First-principles data

| formula | symmetry | theory | atomic volume [Å^3/atom] |
|---|---|---|---|
| SrNiCo₂O₆ (strontium nickel cobalt oxide) | C2/m | r2SCAN+U | 11.8 |
| NaCl-type CSc | - | r2SCAN | 12.8 |